DFT (r2SCAN) predicts that Y3Rh2Ga in P4/mmm has an average partial charge on yttrium by Bader partitioning of 1.58 e, an average partial charge on rhodium by Bader partitioning of -1.72 e and an average partial charge on gallium by Bader partitioning of -1.30 e.
r2SCAN+rVV10 predicts that La2PdS3 in C2/c has a hull distance of 92 meV atom⁻¹, an energy of cohesion of 5.71 eV per atom and a theoretical density of 5.29 g/cm^3.
DFT (r2SCAN) predicts that Ba₂Pt₃Zn₆ in P6̄2m has a Ba-site Vzz of -1.87 ×10²¹ V/m², an asymmetry parameter η of the Ba EFG tensor of 0.00, a magnitude of CQ(Ba) of 10.7 MHz and a position of the highest-frequency peak in the barium NQR spectrum of 5.34 MHz.
r2SCAN+U shifted to the HSE06 gap gives BaCrSbO6 in P312 a refractive index for 589 nm light polarised normal to the c axis of 2.25 and a nc(589 nm) of 2.16.
DFT (r2SCAN) gives VFeNiIr in Pmmm a magnetic moment of 0.44 μB per atom.
SevenNet-l3i5 (machine-learned potential) gives MgNbCu4 in F-43m a lowest zone-center optical phonon frequency (negative if imaginary) of 75.34 cm⁻¹.
r2SCAN+rVV10 predicts that Ba2Hf3S8 in C2/m (at 600 K) has a κph ∥ a of 1.3 W/(m·K), a b-axis lattice thermal conductivity of 1.3 W/(m·K) and a lattice thermal conductivity κl in the c direction of 1.9 W/(m·K).
DFT (r2SCAN) predicts that TiSb₂Rh₉ in P3̄m1 has a D(E) averaged from about 0.4 eV below to about 0.4 eV above EF of 0.668 states/eV per atom.
r2SCAN+rVV10 predicts that rhombohedral graphite (C) in R-3m (at 600 K) has a median mean free path of heat-carrying phonons of 59 nm, a median group velocity vg of the heat carriers of 12 km/s and a median lifetime of the phonons responsible for heat conduction of 3.4 ps.
r2SCAN+rVV10 predicts that γ-CsPbI3 in Pnma has a DOS-weighted average of E − E_VBM over occupied I 5p states of -1.60 eV.
MACE-MPA-0 (machine-learned potential) gives CuSbAs₂ in I4̄2d (remark: without LO-TO splitting) a maximum zone-center phonon frequency (no LO-TO splitting) of 227 cm⁻¹.
r2SCAN+rVV10 predicts that In₂CrSe₄ in Imma has a magnetic moment of 0.53 μB per atom.